Calculated properties

LaCuNb$_{2}$O$_{7}$ (space group P4/mmm, No. 123) by the RPA on formation and cohesion (on r2SCAN's orbitals) → formation energy in the random phase approximation -2.70 eV/atom
B$_{24}$C$_{3}$O$_{2}$ (space group Cm, No. 8) by the RPA on formation and cohesion (on r2SCAN's orbitals) → formation energy in the random phase approximation -0.42 eV/atom